Simulation summary

Q: What does r²SCAN give for tetragonal RuAl14 intermetallic [P42/mnm]?
A: The first-neighbor distance r(Al–Al) is 2.52 Å and the d_NN(Ru–Al) is 2.60 Å.

Task: estimate the r²SCAN result for trigonal cobalt aluminum silicide (Co2Al2Si) [P-3m1].
Answer: d_NN(Co–Si) 2.33 Å and d_NN(Co–Al) 2.42 Å

Task: estimate the r²SCAN result for Ir5CuGa6 [P2/m].
Answer: d_NN(Ir–Ga) 2.52 Å and d_NN(Cu–Ga) 2.62 Å

Task: estimate the r²SCAN result for monoclinic lanthanum rhodium oxide (LaRh4O8) [C2/m].
Answer: d_NN(Rh–O) 1.99 Å and d_NN(La–O) 2.48 Å

Task: estimate the r²SCAN result for orthorhombic Y2AuAl intermetallic [Amm2].
Answer: d_NN(Au–Al) 2.78 Å, d_NN(Y–Al) 3.07 Å and d_NN(Y–Au) 3.07 Å

Q: What does r²SCAN+rVV10 give for rhombohedral rubidium thallium thulium iodide (RbTl2TmI6) [R3]?
A: The d_NN(Tm–I) is 2.98 Å, the d_NN(Tl–I) is 3.43 Å and the d_NN(Rb–I) is 3.51 Å.

Task: estimate the r²SCAN result for rhombohedral Mg8Au6Al intermetallic [R-3].
Answer: d_NN(Au–Al) 2.67 Å and d_NN(Mg–Au) 2.76 Å

Task: estimate the r²SCAN result for Er3Cu4Si4 [Immm].
Answer: first-neighbor distance r(Si–Si) 2.40 Å, d_NN(Cu–Si) 2.43 Å, d_NN(Er–Si) 2.89 Å and d_NN(Er–Cu) 2.91 Å

Task: estimate the r²SCAN+rVV10 result for Y4CI5 [C2/m].
Answer: d_NN(Y–C) 2.41 Å and d_NN(Y–I) 3.05 Å

Q: What does r²SCAN+rVV10 give for monoclinic rubidium thallium plutonium selenide (Rb3TlPu2Se6) [C2/m]?
A: The d_NN(Pu–Se) is 2.85 Å, the d_NN(Tl–Se) is 3.17 Å and the d_NN(Rb–Se) is 3.28 Å.

Q: What does r²SCAN give for tetragonal Ti4Nb3 intermetallic [I4/mmm]?
A: The first-neighbor distance r(Nb–Nb) is 2.79 Å and the d_NN(Ti–Nb) is 2.81 Å.

Q: What does r²SCAN give for trigonal sodium silver rhodium chloride (NaAgRhCl6) [P-31c]?
A: The d_NN(Rh–Cl) is 2.34 Å, the d_NN(Na–Cl) is 2.69 Å and the d_NN(Ag–Cl) is 2.70 Å.

Task: estimate the r²SCAN+rVV10 result for rhombohedral thallium holmium sulfide (TlHoS2) [R-3m].
Answer: d_NN(Ho–S) 2.73 Å and d_NN(Tl–S) 3.21 Å

Q: What does r²SCAN give for orthorhombic CrPd2 intermetallic [Immm]?
A: The d_NN(Cr–Pd) is 2.72 Å.

Q: What does r²SCAN+U give for monoclinic MgCm2VO6 [C2/m]?
A: The d_NN(V–O) is 1.88 Å, the d_NN(Mg–O) is 2.02 Å and the nearest-neighbour distance d(Cm–O) is 2.35 Å.

Q: What does r²SCAN give for MgPt2Ga [I4/mmm]?
A: The d_NN(Mg–Pt) is 2.72 Å and the d_NN(Pt–Ga) is 2.72 Å.

Task: estimate the r²SCAN result for monoclinic Ba2BiSbO6 [C2/m].
Answer: d_NN(Sb–O) 2.00 Å, d_NN(Bi–O) 2.32 Å and d_NN(Ba–O) 2.74 Å

Task: estimate the r²SCAN result for rhombohedral K2W(O2)4 [R-3c].
Answer: first-neighbor distance r(O–O) 1.48 Å, d_NN(W–O) 1.96 Å and d_NN(K–O) 2.71 Å

Q: What does r²SCAN+rVV10 give for monoclinic barium phosphide (BaP2) [P21/c]?
A: The first-neighbor distance r(P–P) is 2.20 Å and the d_NN(Ba–P) is 3.24 Å.

Task: estimate the r²SCAN+rVV10 result for C13H12AgN3O3 [P-1].
Answer: d_NN(N–H) 1.03 Å, d_NN(C–H) 1.08 Å, d_NN(C–O) 1.23 Å, d_NN(C–N) 1.34 Å, first-neighbor distance r(C–C) 1.38 Å and d_NN(Ag–N) 2.23 Å

Task: estimate the r²SCAN+rVV10 result for rhombohedral calcium yttrium selenide (CaYSe2) [R-3m].
Answer: d_NN(Y–Se) 2.89 Å and d_NN(Ca–Se) 2.91 Å

Q: What does r²SCAN give for monoclinic Mg5Ag2Ga5 intermetallic [C2/m]?
A: The first-neighbor distance r(Ga–Ga) is 2.56 Å, the d_NN(Ag–Ga) is 2.59 Å, the d_NN(Mg–Ga) is 2.82 Å and the d_NN(Mg–Ag) is 2.89 Å.

Task: estimate the r²SCAN result for orthorhombic Y2PdPt intermetallic [Pmn21].
Answer: d_NN(Y–Pd) 2.88 Å, d_NN(Pd–Pt) 2.89 Å and d_NN(Y–Pt) 2.91 Å

Task: estimate the r²SCAN+U result for RbScPuBr6 [P-31c].
Answer: d_NN(Sc–Br) 2.70 Å, d_NN(Pu–Br) 2.97 Å and d_NN(Rb–Br) 3.44 Å